Within HSE06, an In_Ga center (8-fold site) in triclinic Ga₂LaSr in P1̄ (substitution level 1/16) is found to have an average DOS within approximately ±0.4 eV of the Fermi level of 0.524 states/eV per atom.
Within PBEsol, rhombohedral HfKTe₂ in R3m (remark: doubtful: it relaxed to a cell whose proportions differ from the given one's by over 8%) is found to have an average DOS within approximately ±0.4 eV of the Fermi level of 0.450 states/eV per atom and a highest zone-center phonon frequency of the computed cell of 183.6 cm⁻¹.
Within OFR2, Fe3Pt4In in Pmmm is found to have an average DOS within approximately ±0.4 eV of the Fermi level of 0.657 states/eV per atom, a spin polarization near the Fermi level of -51.73 % and a maximum spin magnetic moment on a single atom of 3.094 μB.
Within r2SCAN, Au substituting for Ti in L12 TiPt3 in Pm-3m (1 in 8) (remark: doubtful) is found to have an average DOS within approximately ±0.4 eV of the Fermi level of 0.451 states/eV per atom.
Within HSE06, a H_O center (next to 2 Cu) in orthorhombic CuSr₂O₃ in Immm (3.7% H-doped) is found to have an average DOS within approximately ±0.4 eV of the Fermi level of 0.100 states/eV per atom.